Computed values

Mg2IrIn [I-4m2, tetragonal] / r2SCAN / cell volume V (Z = 2) 138.9 Å³
TiIrSe4 [C2/m, monoclinic] / r2SCAN+rVV10 / cell volume V 254.6 Å³ / number of atoms in the cell 12